[DFT-r2SCAN] HfTiP2 (P-3m1): elastic tensor component C11 = 233 GPa, elastic tensor component C12 = 91.0 GPa, elastic tensor component C13 = 100 GPa, elastic tensor component C33 = 270 GPa, elastic tensor component C44 = 136 GPa, elastic tensor component C14 = -7.0 GPa
[r2SCAN+rVV10] tetragonal ZnGeP2(110)/tetragonal Ga2AsP(112) [zincblende (110)], lattice match 3 (remark: not checked against measurements): VBM of ZnGeP2 relative to Ga2AsP = -0.15 eV, CBM of ZnGeP2 relative to Ga2AsP = -0.14 eV
[DFT-r2SCAN] CeAlH6 (R-3m): density ρ = 3.84 g/cm3
[DFT-r2SCAN] Ti2GaSi (P4/mmm): formation energy per atom = -0.54 eV per atom
[DFT-r2SCAN] Rb2NaAl3F12 (P2_1/m): average Rb vibrational frequency ωav = 72 1/cm, average Na vibrational frequency ωav = 205 1/cm, average Al vibrational frequency ωav = 464 1/cm, average F vibrational frequency ωav = 327 1/cm
[the RPA on formation and cohesion (on r2SCAN's orbitals)] LaPd5 (P6/mmm): formation energy E_f at the RPA level = -0.558 eV per atom
[DFT-r2SCAN] half-Heusler MgCuBi (F-43m): volume per atom = 21.4 A^3/atom
[DFT-r2SCAN] PdCuZn3 (Pnma): Cu quadrupolar coupling magnitude = 10.5 MHz, highest nuclear quadrupole resonance frequency of copper = 5.28 MHz
[DFT-r2SCAN] Rb3FeO3 (C2/m): maximum site-projected spin moment = 3.673 μB
[r2SCAN+D3(BJ)] ScHCl (R-3m), neutral chlorine monovacancy, 24-atom cell: mean radial shift ⟨Δr⟩ of the defect's first neighbours (negative if inward) = -0.032 angstrom, maximum atomic displacement in the host lattice = 0.041 angstrom
[DFT-PBEsol] Cs6BiSbS6 (R3m) (remark: without LO-TO splitting): highest phonon wavenumber at q = 0 (without LO–TO splitting) = 335 1/cm
[DFT-HSE06] double perovskite Ca2LuNbO6: optical dielectric constant = 4.07, index of refraction (n) = 2.02, birefringence = 0.022, normal-incidence reflectance below the band gap = 0.114, electronic part of the polarisability (αel) = 15.4 Å³ per formula unit
[DFT-PBEsol] antiperovskite Cr3GaN: modulus of rigidity (G) = 127 GPa, Young's modulus = 328 GPa
[r2SCAN+rVV10 shifted to the HSE06 gap] KAmAsS4 (P21/m): calculated onset energy in excess of the band gap Eg = 0.05 eV, direct optical absorption onset E_onset at 10 μm⁻¹ = 1.16 eV, α_dir(589 nm) = 0.19 per μm, theoretical maximum power conversion efficiency of a 0.5 μm thick solar cell from direct absorption = 24.6 %
[HSE06 + SOC] Hg5Te4Se (R3m), holes: thermopower at 900 K for a doping level of 1e+18 cm⁻³ = -40 uV/K, thermopower at 900 K for a doping level of 1e+20 cm⁻³ = 143 uV/K
[DFT-r2SCAN] ScHf2Ni9 (R-3m): ρ × λ (worst axis) = 18.9 ×10⁻¹⁶ Ω m², charge-current spin polarization Pj = -2 %
[r2SCAN+rVV10] Rb4UPu3Te8 (R-3m): net magnetization = 0.00 μB per atom
[r2SCAN+rVV10 with HSE06 band edges] InAlTe3 (Cc), tin incorporated on the indium sublattice: unpaired electron number in the q = +1 state = 0.00, unpaired electron number in the q = 0 state = 1, unpaired electron number in the q = -1 state = 0.00
[DFT-r2SCAN] Y6Ir2In (Immm): bare conduction-electron plasma energy Ep = 1.64 eV, minimum unscreened ħω_p over polarizations = 1.53 eV, lowest plasmon excitation energy = 12.80 eV, −ε1/ε2 at 633 nm = 0.01, solar-weighted absorptance of an optically thick sample = 44 %, T_vis of a 10 nm film = 25 %
[DFT-r2SCAN] LiBeN2H5F4 (Pna2_1): largest linear electro-optic coefficient = 1.43 pm/V, largest product of the cubed refractive index and the Pockels coefficient = 4.11 pm/V, max. EO figure of merit n³r/εr (εr parallel to the field) = 0.71 pm/V
[r2SCAN+U] Sr8Co4Fe4O23 (Imm2): volume per atom = 11.7 A^3/atom
[r2SCAN+rVV10] C18H10Cl2O2S2 (P-1): average partial charge on carbon by Bader partitioning = 0.08 e, average partial charge on hydrogen by Bader partitioning = 0.07 e, average partial charge on oxygen by Bader partitioning = -1.16 e, average partial charge on sulfur by Bader partitioning = 0.32 e, average partial charge on chlorine by Bader partitioning = -0.25 e
[r2SCAN+rVV10] GaSe (P-3m1): formation energy per atom = -0.67 eV per atom [observed: GaSe (phase not stated): formation enthalpy = -35 kcal/mol, or -0.759 eV/atom (298 K, combustion calorimetry)]
[r2SCAN+rVV10] MgSbS2Br (C2/m): minimum Sb–S interatomic distance = 2.48 angstrom, minimum Mg–S interatomic distance = 2.53 angstrom, minimum Mg–Br interatomic distance = 2.64 angstrom